{"formula": "MgZr2Mo", "sg": "P4/mmm", "xc": "PBEsol+DMFT", "electronic specific-heat coefficient γ [mJ/(mol K²)]": 8.680}